[r2SCAN's bands fitted to HSE06's (with spin-orbit coupling)] GeSi₂Te₆ (space group C2/c, monoclinic): input bandgap (HSE06+SOC) = 0.80 eV
[r2SCAN's bands fitted to HSE06's (with spin-orbit coupling)] ScGeSbTe₄ (space group Pnma, orthorhombic), temperature: 900, bands: hse06, carriers: holes, doping: 19: input bandgap (HSE06+SOC) = 0.59 eV
[r2SCAN's bands fitted to HSE06's (with spin-orbit coupling)] Zn₂Ge₂SbAs₃ (space group C2, monoclinic): input bandgap (HSE06+SOC) = 0.68 eV
[r2SCAN's bands fitted to HSE06's (with spin-orbit coupling)] Sb₂TeS₂ (space group R3m, rhombohedral): input bandgap (HSE06+SOC) = 0.47 eV